Calculated properties

With r²SCAN, we obtain for Ba₂AgGa₄Si₃ [P-4m2] a resistivity × MFP, worst axis of 86.7 ×10⁻¹⁶ Ω m².

With r²SCAN, we obtain for Pd₅CuAg₄ [P4/mmm] a resistivity × MFP, worst axis of 14.5 ×10⁻¹⁶ Ω m².

Calculations on AgBiO₃ [R-3] with r²SCAN yield a resistivity × MFP, worst axis of 203 ×10⁻¹⁶ Ω m².

Calculations on La5Zn [C2/m] with r²SCAN yield a resistivity × MFP, worst axis of 24.6 ×10⁻¹⁶ Ω m².

With r²SCAN, we obtain for YMn₄Si₂ [Cmmm] a resistivity × MFP, worst axis of 204 ×10⁻¹⁶ Ω m².

Calculations on MnPd₅Zn₆ [Immm] with r²SCAN yield a resistivity × MFP, worst axis of 20.8 ×10⁻¹⁶ Ω m² and a transport spin polarization of 43 %.

Calculations on Ta3V3B4 [Amm2] with r²SCAN yield a resistivity × MFP, worst axis of 16.9 ×10⁻¹⁶ Ω m².

With r²SCAN, we obtain for BaCu₂SnGe [P4/nmm] a resistivity × MFP, worst axis of 20.6 ×10⁻¹⁶ Ω m².